DFT results

crystal, symmetry, case, theory, remark, result
a-O60In40, -, "platinum-for-indium substitution, mean value for the sites sampled", HSE06, this method failed its lab check; a learned potential made the glass; often metastable, charge-state transition level (0/+1) referenced to the VBM 2.68 eV; donor ionization energy (0/+1) -0.56 eV; acceptor ionization energy (-1/0) 2.16 eV; charge-state transition level (-1/0) under the CBM -0.04 eV; charge-state transition level (-1/+1) referenced to the VBM 2.42 eV; charge-state transition level (-1/+1) under the CBM -0.30 eV
Ti3Rh5, "Cmmm, orthorhombic", -, r²SCAN, -, incompressibility 227 GPa
CaLaAgFeO6, "Pc, monoclinic", -, r2SCAN+U, -, number of electrons in occupied 4d states per Ag atom 9.1; normalized first moment of the occupied Ag 4d projected density of states about the VBM -4.08 eV; number of electrons in occupied 5d states per La atom 1.1; normalized first moment of the occupied La 5d projected density of states about the VBM -2.64 eV; number of electrons in occupied 4f states per La atom 0.2; normalized first moment of the occupied La 4f projected density of states about the VBM -1.62 eV
GaGeSe, "R-3m, rhombohedral", -, HSE06, -, calculated minimum direct band gap 1.03 eV
K5V3F14, P4/mnc, -, r2SCAN+U, -, incompressibility 35 GPa
Sc3Ru3Ga2B, "P-62m, hexagonal", -, r²SCAN, -, number of electrons in occupied 3d states per Sc atom 1.9; occupied Sc 3d band center relative to the Fermi level -2.05 eV; number of electrons in occupied 4d states per Ru atom 7.3; occupied Ru 4d band center relative to the Fermi level -2.18 eV; number of electrons in occupied 4s states per Ga atom 1.2; occupied Ga 4s band center relative to the Fermi level -6.64 eV
LiBeBO3, "P-1, triclinic", -, r²SCAN, -, incompressibility 104 GPa
Li4RuTcO6, C2, -, r²SCAN, -, main component V_zz of the EFG tensor at Ru 16.0 ×10²¹ V/m²; η_Q(Ru) 0.11; magnitude of the Ru quadrupole coupling constant 178 MHz; highest Ru NQR frequency 53.4 MHz; main component V_zz of the EFG tensor at Tc -4.53 ×10²¹ V/m²; η_Q(Tc) 0.87
Li2MgCdBiSb, "Pmm2, orthorhombic", -, r²SCAN, without LO-TO splitting, highest optical phonon frequency at Γ 313 cm-1
YAsTe, "Pnma, orthorhombic", conduction-band electrons, HSE06 + spin-orbit coupling, -, thermoelectric power (TEP) at 300 K with doping of 1e+20 per cubic centimetre -9 μV K⁻¹; thermoelectric power (TEP) at 300 K with doping of 1e+21 per cubic centimetre -18 μV K⁻¹
CaSiO3-walstromite, -, "missing calcium atom, 2i position, fractional coordinates 0.41, 0.77, 0.35", HSE06, -, emission FWHM at 300 K for electron capture in charge state -1 0.86 eV
FrKNaBi, P-3m1, -, r²SCAN, -, Voigt–Reuss–Hill shear modulus 6.95 GPa; E_Hill 17.09 GPa; elastic stiffness constant C11 24.86 GPa; elastic stiffness constant C12 7.55 GPa; elastic stiffness constant C13 6.65 GPa
HfZr4Se10, "P-3m1, trigonal", +3% strain applied along the [11-20] axis, HSE06, -, calculated band gap 1.0 eV
AgGaO2, Pna21, -, r²SCAN, -, highest polar longitudinal optical phonon frequency 762 cm-1
SiS2, P21/c, "(001) surface, ending in 2 S over S, from the bulk band edges", r2SCAN+rVV10, -, CBM depth below vacuum 3.2 eV
Zn2SnGeN4(110), "I-4, tetragonal", "ZnGeN2-terminated, with N beneath and, on the other side, N-terminated, with ZnSn beneath", r²SCAN, -, mean surface energy γ 1.79 J m⁻²; energy of occupied surface states above the valence band maximum 0.22 eV; mean tensile surface stress τ (in-plane average) -0.2 N/m